First-principles data

formula & space group & method & remark & magnetic moment per formula unit [μB] \\
\hline
Pd$_2$CeSi$_2$ & I4/mmm, No. 139 & HISS & other calculations of this phase find no net moment & 1.01 \\
tetragonal V$_{2}$Sb & No. 139 & PBEsol & - & 0.00 \\